DFT results

trigonal GeZr₂C₃ (P3m1) by DFT-r2SCAN -> unit cell volume 180.4 Å³, number of atoms in the cell 12
tetragonal Gd₂CoAl₄Sn₂ (I4/mmm) by MACE-MPA-0 (machine-learned potential) -> volume of the conventional unit cell (18 atoms) 372.6 Å³, volume per atom 20.70 Å³
Fe3CoB2 (Fmm2) by MACE-MPA-0 (machine-learned potential) -> cell volume (24 atoms) 213.8 Å³
Ba2Zr2Al7Pb (P-3m1) by DFT-r2SCAN -> volume of the unit cell (Z = 1) 323.8 Å³